Simulation summary

According to r²SCAN+U, Fe3GaRh2O9 (R-3c) has a magnetization allowing for noncollinear spins of 0.00 T and a net magnetisation per magnetic atom with non-collinear spins allowed of 0.00 μB.